Computed values

crystal; symmetry; case; method; mean lattice thermal conductivity in r2SCAN at 300 K [W/(m K)]; lattice thermal conductivity in its worst direction at 300 K by the Boltzmann equation in r2SCAN [W/(m K)]; ratio of the best direction's lattice thermal conductivity to the worst's at 300 K by the Boltzmann equation in r2SCAN; mean width of the phonons, as a share of their frequency, at 300 K by the Boltzmann equation in r2SCAN [%]; share of the lattice thermal conductivity that is tunnelling between modes at 300 K by the Boltzmann equation in r2SCAN [%]
Cs₈SnSb₄; Fd3̄m; temperature: 300; Boltzmann equation in r2SCAN; 0.36; 0.36; 1.00; 4.50; 21.00
BeCN₂; Cmc2₁; temperature: 300; Boltzmann equation in r2SCAN; 89.0; 55.29; 2.51; 0.58; 0.27
Zn₂ZrMo₄N₈; P2/c; temperature: 300; Boltzmann equation in r2SCAN; 10.5; 4.72; 2.89; 0.90; 5.32
Be₂Al₂CSeS₂; P4̄m2; temperature: 300; Boltzmann equation in r2SCAN; 61.0; 34.32; 2.17; 0.29; 0.17